{"compound": "NiAs-type NbS", "space_group": "P63/mmc", "method": "r2SCAN+rVV10", "E_form [eV atom⁻¹]": -1.12}
{"compound": "TlPbInCl6", "space_group": "P312", "method": "r2SCAN+rVV10", "E_form [eV atom⁻¹]": -1.37}